Simulation summary

Task: estimate the r2SCAN+D3(BJ) result for CsScTe2 in P6_3/mmc.
Answer: unit cell volume 283.0 Å³ and number of atoms in the cell 8

Q: What does PBEsol give for β-FePO4 (remark: not the ground state)?
A: The unit cell volume (Z = 3) is 289.2 Å³.

Q: What does PBEsol give for Rb2GaAlO4 in I-4?
A: The cell volume V (16 atoms) is 252.0 Å³.

Task: estimate the LDA result for Co4GeSi3 in R3.
Answer: volume of the unit cell (hexagonal axes) 256.6 Å³ and number of formula units Z 3

Task: estimate the HSE06 result for Na4CuO3 in Cc.
Answer: unit-cell volume (32 atoms) 466.9 Å³ and volume per atom 14.59 Å³

Task: estimate the HSE06 result for Hf3SnO8 in C2/m.
Answer: cell volume 299.0 Å³, number of formula units Z 2 and volume per atom 12.46 Å³

Task: estimate the r2SCAN+rVV10 result for BaPtBiO6 in P312.
Answer: unit-cell volume (Z = 1) 146.0 Å³ and volume per atom 16.22 Å³

Task: estimate the PBEsol result for InAl3 in Cmmm.
Answer: volume of the conventional unit cell 149.6 Å³, number of formula units Z 2 and volume per atom 18.69 Å³